First-principles data

We ran HSE06 on vacancy-ordered double perovskite Tl2ZrCl6 in Fm-3m and found that its calculated energy gap is 4.67 eV. When CdTe (cadmium telluride) (ε_biax = +3.6% in the (001) plane) is calculated with MACE-MPA-0 (machine-learned potential), the strain energy is 8.788 meV/atom and the average in-plane stress (tensile positive) is 1.070 GPa. We ran PBEsol on Ni2In-type magnesium stannide in P6₃/mmc and found that its compression modulus is 47 GPa. In experiments on Mg2Sn (Fm-3m), the bulk modulus is 41.66 GPa (298 K, adiabatic). When monoclinic MnNaF₄ in C2/c (double counting: following, kelvin: 600) is calculated with PBEsol+DMFT at 600 K, the magnetic-ion share of the DMFT DOS at the gap edge where that share is smaller (0 if gapless or if a wide band sets the gap) is 82 %. When triclinic OsLa₆I₁₀ in P1̄ is calculated with PBE, the ρ_calc is 4.94 g/cm^3, the decomposition energy ΔEd (compound minus competing phases) is -16 meV/atom and the cohesive energy per atom is 4.10 eV per atom. When hexagonal RuMnP in P6̄2m is calculated with PBE, the maximum local magnetic moment is 3.19 Bohr magnetons, the μ_0M_s is 0.00 T, the abs(P(EF)) is 0.0 % and the energetic preference for ferromagnetism over the lowest-lying alternative ordering is -47 meV per magnetic atom. When the point defect V(O)× in ilmenite-type MnZnO₃ (oxygen chemical potential at its upper limit) is calculated with r2SCAN+U, the energy of formation is 3.21 eV. When tetragonal Ga₂CuIr in P4/mmm is calculated with r2SCAN+SOC, the calculated energy gap is 0.00 eV.